HSE12s predicts that tetragonal Mg-Y-Cu-Au compound Mg2Y2CuAu3 (No. 107) has a unit cell volume (Z = 2) of 325.1 Å³.

r2SCAN meta-GGA predicts that orthorhombic Sb2GaP2As (No. 44) has a unit cell volume (12 atoms) of 315.8 Å³.

DFT-LDA gives Hg3Bi2 (Pn-3m) a unit cell volume (10 atoms) of 324.7 Å³.

r2SCAN0 gives monoclinic SnGa2Al2As2Se (No. 5) a unit cell volume of 390.1 Å³, a number of atoms in the cell of 16 and a volume per atom of 24.38 Å³.

DFT (PBE) predicts that rhombohedral copper manganese vanadium chloride (Cu2MnVCl6) (No. 148) has a unit cell volume (hexagonal axes) of 616.5 Å³ and a number of formula units Z of 3.

DFT (PBEsol) gives ZnSiO3 (P-1) a unit cell volume of 124.8 Å³ and a number of formula units Z of 2.

r2SCAN meta-GGA predicts that tetragonal Ga15Ir16Os16Ti16Ge (No. 121) has a unit cell volume (Z = 2) of 1812 Å³ and a volume per atom of 14.16 Å³.

DFT (PBEsol) predicts that B4P3As (P3m1) has a unit cell volume of 96.47 Å³ and a number of atoms in the cell of 8.

PET-MAD-S 1.6 (machine-learned potential) gives rhombohedral cesium gold hydride (Cs2AuH) (No. 166) a unit cell volume (hexagonal axes, Z = 3) of 472.6 Å³.

B3LYP predicts that tetragonal magnesium tantalum nitride (MgTa2N4) (No. 122) has a unit cell volume of 350.0 Å³, a number of formula units Z of 4 and a volume per atom of 12.50 Å³.

r2SCAN+rVV10 gives monoclinic Ga2CuAgTe2Se2 (No. 5) a unit cell volume of 410.4 Å³, a number of atoms in the cell of 16 and a volume per atom of 25.65 Å³.

CHGNet 0.3.0+D3(BJ) (machine-learned potential) predicts that Ge3TiO8 (P2/m) has a unit cell volume (12 atoms) of 117.5 Å³.

DFT (PBE) predicts that tetragonal Pt-Ga compound Pt5Ga2 (No. 123) has a unit cell volume (Z = 1) of 113.1 Å³ and a volume per atom of 16.16 Å³.

r2SCAN+rVV10 gives orthorhombic BaZrO3 (barium zirconium oxide) (No. 74) a unit cell volume of 294.8 Å³, a number of formula units Z of 4 and a volume per atom of 14.74 Å³.

MACE-MPA-0 (machine-learned potential) predicts that tetragonal sodium thallium niobium oxide (Na2TlNbO4) (No. 121) (remark: doubtful: it relaxed to a cell whose proportions differ from the given one's by over 8%) has a unit cell volume of 287.9 Å³ and a number of formula units Z of 2.

DFT (PBEsol) gives tetragonal potassium lithium fluoride (KLi2F3) (No. 139) a unit cell volume (12 atoms) of 137.6 Å³ and a volume per atom of 11.47 Å³.

DFT (PBEsol) gives tetragonal lead tungsten oxide (PbWO5) (No. 107) a unit cell volume of 280.9 Å³ and a number of atoms in the cell of 14.

r2SCAN+rVV10 gives tetragonal ThNTe (No. 129) a unit cell volume of 134.0 Å³ and a number of formula units Z of 2.

PET-OMat-S (machine-learned potential) gives monoclinic Co-Ni-Al compound CoNiAl2 (No. 6) a unit cell volume (8 atoms) of 98.96 Å³.

DFT-LDA gives cubic Li3PSe4 (lithium tetraselenophosphate) (No. 215) a unit cell volume (8 atoms) of 225.7 Å³.

r2SCAN meta-GGA predicts that trigonal scandium indium gallium nitride (ScIn2GaN4) (No. 156) has a unit cell volume of 114.5 Å³ and a number of atoms in the cell of 8.

PET-OMat-S (machine-learned potential) gives polar orthorhombic zirconium(IV) oxide a unit cell volume of 139.1 Å³ and a number of formula units Z of 4.

SevenNet-0 (machine-learned potential) gives CuAlCr2Se6 (R3) a unit cell volume (hexagonal axes, 30 atoms) of 620.1 Å³.

r2SCAN+SOC predicts that trigonal Sn6STe5 (No. 164) has a unit cell volume (Z = 1) of 370.2 Å³ and a volume per atom of 30.85 Å³.